formula & space group & method & mean energy of a set of vacancies [eV] \\
\hline
Ti$_{3}$Ga$_{2}$N & P4$_{1}$32, #213 & DFT (r2SCAN) & 1.94 \\